Within DFT-PBEsol, AlSb in F-43m, cubic (+3.6% shear strain between [001] and [110]) is found to have an average distance from each atom to its closest neighbor of 2.649 Å, a shortest Sb nearest-neighbour distance of 2.649 Å and a maximum first-shell Sb–neighbour separation r_max of 2.683 Å.

Within DFT-r2SCAN, K3FeO2 in P41212 is found to have a density of 2.56 g/cm³, an energy above the lowest-energy combination of other phases of 36 meV/atom and an energy of cohesion of 3.39 eV/atom.